| compound | space group | functional | result |
|---|---|---|---|
| monoclinic Ba2GaGeAs | P21/m, no. 11 | r2SCAN+rVV10 | nearest neighbours (Ga–As) 2.38 Å; nearest neighbours (Ga–Ge) 2.55 Å; nearest neighbours (Ba–As) 3.12 Å |
| trigonal PaPuVO6 | P-31c, no. 163 | r2SCAN | nearest neighbours (V–O) 2.00 Å; nearest neighbours (Pa–O) 2.18 Å; nearest neighbours (Pu–O) 2.29 Å |
| hexagonal Mg2Ni3As | P63/mmc, no. 194 | r2SCAN | nearest neighbours (Ni–As) 2.38 Å; nearest neighbours (Mg–Ni) 2.73 Å |
| cubic YPd7 | Fm-3m, no. 225 | r2SCAN | nearest neighbours (Pd–Pd) 2.83 Å; nearest neighbours (Y–Pd) 2.83 Å |
| orthorhombic Cu3NbTe2S2 | Cmm2, no. 35 | r2SCAN | nearest neighbours (Nb–S) 2.31 Å; nearest neighbours (Cu–S) 2.35 Å; nearest neighbours (Cu–Te) 2.59 Å |
| triclinic C20H26O16Zn2 | P-1, no. 2 | r2SCAN+rVV10 | nearest neighbours (H–O) 0.97 Å; nearest neighbours (H–C) 1.08 Å; nearest neighbours (C–O) 1.25 Å; nearest neighbours (C–C) 1.39 Å; nearest neighbours (Zn–O) 1.95 Å |
| KTl2NbO4 | Pmn21 | r2SCAN+rVV10 | nearest neighbours (Nb–O) 1.84 Å; nearest neighbours (Tl–O) 2.40 Å; nearest neighbours (K–O) 2.59 Å |
| C30H28CuN8O6S2 | P-1 | r2SCAN+rVV10 | nearest neighbours (N–H) 1.01 Å; nearest neighbours (C–H) 1.08 Å; nearest neighbours (C–N) 1.18 Å; nearest neighbours (O–N) 1.23 Å; nearest neighbours (C–O) 1.24 Å; nearest neighbours (C–C) 1.39 Å |
| triclinic C15H19NO2S | P-1, no. 2 | r2SCAN+rVV10 | nearest neighbours (C–H) 1.08 Å; nearest neighbours (C–C) 1.39 Å; nearest neighbours (C–N) 1.45 Å; nearest neighbours (O–S) 1.45 Å |
| Mo3SeCl7 | P3m1 | r2SCAN+U+rVV10 | nearest neighbours (Mo–Cl) 2.48 Å; nearest neighbours (Mo–Se) 2.57 Å |
| orthorhombic La2NiGaSi2 | Imm2, no. 44 | r2SCAN | nearest neighbours (Ni–Si) 2.31 Å; nearest neighbours (Ga–Si) 2.47 Å; nearest neighbours (La–Si) 3.10 Å; nearest neighbours (La–Ni) 3.11 Å |
| CsSr(N3)3 | C2/c | r2SCAN | nearest neighbours (N–N) 1.17 Å; nearest neighbours (Sr–N) 2.68 Å; nearest neighbours (Cs–N) 3.16 Å |
| rhombohedral Cs2RbAl3F12 | R-3m, no. 166 | r2SCAN | nearest neighbours (Al–F) 1.75 Å; nearest neighbours (Rb–F) 2.71 Å; nearest neighbours (Cs–F) 2.98 Å |
| rhombohedral CaMg2Au4In | R-3m, no. 166 | r2SCAN | nearest neighbours (Mg–Au) 2.81 Å; nearest neighbours (Au–In) 2.82 Å; nearest neighbours (Ca–Au) 3.06 Å |
| Am(BF4)3 | P63/m | r2SCAN | nearest neighbours (B–F) 1.33 Å; nearest neighbours (Am–F) 2.41 Å |
| YCo2Ga3 | P6/mmm | r2SCAN | nearest neighbours (Co–Ga) 2.48 Å; nearest neighbours (Y–Co) 3.01 Å |
| ErFe4Ge2 | P42/mnm | r2SCAN | nearest neighbours (Fe–Ge) 2.43 Å; nearest neighbours (Er–Ge) 2.94 Å |
| triclinic VAg2Au8 | P-1, no. 2 | r2SCAN | nearest neighbours (Au–Au) 2.79 Å; nearest neighbours (V–Au) 2.82 Å; nearest neighbours (Ag–Au) 2.86 Å |
| double perovskite La2CuIrO6 | P-1, no. 2 | r2SCAN | nearest neighbours (Cu–O) 1.98 Å; nearest neighbours (Ir–O) 2.00 Å; nearest neighbours (La–O) 2.41 Å |
| monoclinic HfTi2Ni2Pd2As4 | Pm, no. 6 | r2SCAN | nearest neighbours (Ni–As) 2.34 Å; nearest neighbours (Pd–As) 2.49 Å; nearest neighbours (Ti–As) 2.49 Å; nearest neighbours (Hf–As) 2.70 Å |
| orthorhombic Sr3SnN | Cmmm, no. 65 | r2SCAN+rVV10 | nearest neighbours (Sr–N) 2.55 Å; nearest neighbours (Sn–Sn) 3.22 Å |
| orthorhombic BaPdIn4 | Pmma, no. 51 | r2SCAN | nearest neighbours (Pd–In) 2.63 Å; nearest neighbours (Ba–Pd) 3.47 Å |
| trigonal SrInAs | P3m1, no. 156 | r2SCAN+rVV10 | nearest neighbours (In–As) 2.79 Å; nearest neighbours (Sr–As) 3.08 Å |
| monoclinic La6GeSe3S2 | C2/m, no. 12 | r2SCAN+rVV10 | nearest neighbours (La–S) 2.95 Å; nearest neighbours (La–Ge) 2.98 Å; nearest neighbours (La–Se) 3.06 Å |